Computed values

formula & space group & functional & result \\
\hline
Sc1 Y2 Zr1 & Amm2, orthorhombic & r²SCAN & volumetric mass density 4.58 g cm⁻³ \\
K3 Pu3 S8 Sb1 & R$\bar{3}$m, rhombohedral & HSE & theoretical E$_{g}$ 0.00 eV \\